| Crystal | Symmetry | System | Theory | Remark | Result |
|---|---|---|---|---|---|
| cubic CuMgPt6 | Fm-3m, cubic | - | DFT (r2SCAN) | - | formation energy per atom -0.37 eV atom⁻¹ |
| hexagonal AlB8Mg2Ta | P6/mmm, hexagonal | - | DFT (r2SCAN) | - | C11 596 GPa; C12 61.3 GPa; C13 19.6 GPa; C33 395 GPa; C44 79.4 GPa |
| triclinic RbSb2Se4 | P-1, triclinic | (001) surface, t_film = 9.3 Å | DFT-PBEsol | - | surface EA 3.40 eV |
| LuZrSi2 | Amm2 | - | hybrid DFT (HSE06) | without LO-TO splitting | top zone-centre optical mode 366 cm-1 |
| orthorhombic InLiO4Pt | Imma, orthorhombic | - | r2SCAN shifted to the HSE06 gap | - | absorption threshold for vertical transitions at α = 1 μm⁻¹ 4.15 eV; calculated offset of the absorption onset above the band gap 0.83 eV; absorption threshold for vertical transitions at α = 10 μm⁻¹ 4.66 eV; absorption coefficient at 589 nm from direct transitions 0.00 per μm; ideal solar cell efficiency for a 0.5 μm thick absorber with direct absorption only 0.0 % |
| Al2VO5 | Cmcm | - | hybrid DFT (HSE06) | - | calculated E_g (direct) 2.27 eV; mass per unit volume 3.85 g cm⁻³; ΔE vs. competing phases 27 meV/atom |
| trigonal Al3Co2Ru | P3m1, trigonal | - | DFT-PBEsol | - | cell volume per atom 13.3 A^3/atom |
| monoclinic Br3KYb | Cm, monoclinic | - | hybrid DFT (HSE06) | - | calculated E_g (direct) 2.53 eV; calculated band gap including spin-orbit coupling 1.91 eV; calculated lowest direct bandgap including spin-orbit interaction 1.91 eV |
| rhombohedral BiCu4P10 | R3m, rhombohedral | - | DFT (r2SCAN) | - | calculated bandgap 0.00 eV |
| orthorhombic C6H3OP | Pnma, orthorhombic | - | r2SCAN+rVV10 | - | mean Bader charge on carbon atoms -0.48 e; mean Bader charge on phosphorus atoms 3.53 e; mean Bader charge on oxygen atoms -1.50 e |
| tetragonal AgCuO4S | I-4, tetragonal | - | DFT (r2SCAN) | - | cell volume per atom 13.3 A^3/atom |
| trigonal Ga2Ti3V | P-3m1, trigonal | - | r2SCAN+SOC | - | orbital moment of V for c-axis magnetisation -0.017 μB; vanadium orbital moment m_orb for S ∥ a -0.017 μB |
| tetragonal CuIn2Zr | P4/mmm, tetragonal | - | TM | - | cell volume per atom 18.9 A^3/atom |
| BaMgBe2(BO3)2F2 | P-3c1 | - | DFT (r2SCAN) | - | hole effective mass m_h* in the (001) plane 2.7 m_0; m*_h,∥c 8.5 m_0 |
| tetragonal La3N5W | I4/mcm, tetragonal | - | DFT (r2SCAN) | - | mean Bader charge on lanthanum atoms 1.91 e; mean Bader charge on tungsten atoms 2.28 e; mean Bader charge on nitrogen atoms -1.60 e |
| orthorhombic Cu2NiO3 | Pmmn, orthorhombic | temperature: 300 K | r2SCAN+U | - | Λ_median of heat-carrying phonons 110 nm; median velocity of the phonons responsible for heat conduction 2.9 km/s; median lifetime of heat-carrying phonons 33 ps |